Calculated properties

## hexagonal lanthanum oxysulphide (La2O2S) [P-3m1, trigonal], at 4 GPa
PBEsol results
S_298.15: 126.35 J/(mol K)

## rutile tin(IV) oxide (SnO2), at 6 GPa
PBEsol results
frequency of the lowest Γ-point optical mode (negative values denote imaginary frequencies): 72.66 1/cm
mean coefficient of linear thermal expansion at T = 300 K: 2.258 ppm/°C
linear thermal expansivity normal to the c-axis at 300 K: 1.556 ppm/°C
linear expansion coefficient α∥c at 300 K: 3.661 ppm/°C
Grüneisen constant γ at 300 K: 0.570
Cp(300 K): 55.44 J/(mol K)
observed: SnO2 (P42/mnm) at ambient pressure: linear thermal expansion coefficient = 4 10⁻⁶/K (298 to 623 K), Grüneisen parameter = 0.88; SnO2 (cassiterite, P42/mnm) at ambient pressure: linear thermal expansion coefficient = 3.9 10⁻⁶/K (along c, 313 K), heat capacity = 52.8 J/(mol K); SnO2 (rutile, P42/mnm) at ambient pressure: linear thermal expansion coefficient = 4 10⁻⁶/K (in the basal plane)

## ilmenite cadmium metastannate (CdSnO3)
PET-OMAD-S (machine-learned potential) results
mean coefficient of linear thermal expansion at T = 300 K: 9.053 ppm/°C
Grüneisen constant γ at 300 K: 1.410
Cp(300 K): 101.75 J/(mol K)
S_298.15: 112.85 J/(mol K)

## In3 Ni2 [P-3m1, trigonal]
PET-OMat, by thermodynamic integration results
melting point predicted by a universal machine-learning interatomic potential: 950 K
uMLIP-predicted latent heat of melting: 81.5 kJ/mol
volume change on melting (universal potential): 8.1 %